First-principles data

| Crystal | Symmetry | Case | Theory | Remark | Result |
|---|---|---|---|---|---|
| caesium uranyl nitrate | R3̄c | - | r2SCAN shifted to the HSE06 gap | - | refractive index at long wavelengths 1.63; electronic permittivity 2.65; refractive index at 589 nm 1.65; birefringence at long wavelengths 0.144; birefringence at 589 nm 0.161; Abbe number 38 |
| CaSrGe₄ | F4̄3m | - | r2SCAN shifted to the HSE06 gap | The value of refractive_index_at_long_wavelengths lies beyond what a crystal can have, so it's doubtful | direct absorption at 589 nm 95 per μm; efficiency of an ideal solar cell 0.5 μm thick by direct absorption 3.8 % |
| kesterite SnZnCuAgSe₄ | - | - | HSE06 with spin–orbit coupling | - | undoped Seebeck coefficient with scattering by density of states (600 K) -620 μV/K; undoped Seebeck coefficient with scattering by density of states (900 K) -404 μV/K |
| NiSr₄ | Cmce | - | r2SCAN+rVV10 | - | electrons per atom (filled shells, Ni 3d) 9.2; band centre from the Fermi level (filled shells, Ni 3d) -1.45 eV |
| V₂NiCl₆ | C2/m | - | r2SCAN+U | - | density 3.08 g/cm³; energy above competing phases 4 meV/atom |
| WCrBiO₆ | P4₂nm | - | r2SCAN+U | - | energy above hull 111 meV/atom; density 8.08 g/cm³ |
| AlAuV₂ | P4/mmm | - | r2SCAN meta-GGA | - | interband ε2 (0.5 eV) 37; interband ε2 (0.75 eV) 24; interband ε2 (1 eV) 14; interband ε2 (1.25 eV) 19; interband ε2 (1.5 eV) 18; interband ε2 (2 eV) 19 |
| GST-124 | R3m | biaxially strained by +2% in the (0001) plane | vdW-DF3-opt2 | - | lowest optical phonon at the zone centre (negative if imaginary) 39.18 cm⁻¹ |
| Al₅Ni₂PtCo₂ | Amm2 | - | vdW-DF-cx | - | calculated band gap 0.0 eV |
| Ni₂PdCo | P6̄m2 | (112̄0) surface, 6.4 Å slab | r2SCAN meta-GGA | doubtful: it includes the strain energy of another functional's geometry | surface energy 2.0 J/m2 |
| K₃AcB₂O₆ | P3̄m1 | - | r2SCAN shifted to the HSE06 gap | - | refractive index at long wavelengths 1.62; electronic permittivity 2.63; refractive index at 589 nm 1.64; birefringence at long wavelengths 0.027; birefringence at 589 nm 0.029; Abbe number 57 |
| MoPr₃O₇ | P2₁2₁2₁ | - | r2SCAN+U | 4f levels left out | energy above hull 0.0 meV/atom; density 6.49 g/cm³; net moment without 4f moments 0.00 μB per formula unit |